Calculated properties

compound  symmetry  theory  remark  result
C2SiN4  Pm  PET-OMAD-S (machine-learned potential)  doubtful: the cell isn't fully relaxed  unit-cell volume 104.0 Å³; number of formula units Z 2; volume per atom 7.425 Å³
InGa₂AlAsN₃  Cm  PET-OMAD-S (machine-learned potential)  -  unit-cell volume 258.7 Å³; number of formula units Z 2
KAs₂O₃Cl  R3m  r2SCAN+rVV10  -  cell volume (hexagonal axes, Z = 3) 397.7 Å³; volume per atom 18.94 Å³
Pb₃SSe₂  P-3m1  PET-MAD-S 1.6 (machine-learned potential)  -  volume of the unit cell 171.6 Å³; number of atoms in the cell 6; volume per atom 28.61 Å³